Simulation summary

At the DFT-r2SCAN level, AgLaPtSn<sub>2</sub> (space group P4/nmm, no. 129) shows a states at the Fermi level of 0.35 per eV per atom.